{"formula": "LaV0.5As0.5O4", "sg": "P2_1/c", "case": "statistically disordered mixed crystal", "xc": "HSE", "computed Eg (with SOC) [eV]": 5.28}
{"formula": "HfNiC", "sg": "P-62m", "xc": "r²SCAN", "computed Eg (with SOC) [eV]": 0.00}
{"formula": "NbPt", "sg": "P4/mmm", "xc": "r²SCAN", "computed Eg (with SOC) [eV]": 0.00, "experiment": "NbPt (phase not stated): band gap 0 eV (a metal, no gap)"}
{"formula": "In1.25La0.75O3", "sg": "Ia-3", "case": "random alloy", "xc": "HSE", "computed Eg (with SOC) [eV]": 3.24}